{"compound": "tetragonal Ir4LiSi3Th2", "space_group": "No. 115", "method": "DFT-r2SCAN", "field gradient Vzz (Li) [×10²¹ V/m²]": 0.09, "field gradient's asymmetry (Li)": 0.00, "quadrupole coupling size (Li) [MHz]": 0.083, "highest NQR line (Li) [MHz]": 0.042, "field gradient Vzz (Th) [×10²¹ V/m²]": -22.4}
{"compound": "hexagonal Co2H9K3", "space_group": "No. 194", "method": "DFT-r2SCAN", "electron density of states mass [m_e]": 3.7, "effective density of conduction states at 300 K [per cm³]": 1.8e+20, "distance to the next conduction band [eV]": 0.18, "hole density of states mass [m_e]": 50, "effective density of valence states at 300 K [per cm³]": 8.8e+21, "distance to the next valence band [eV]": 0.00}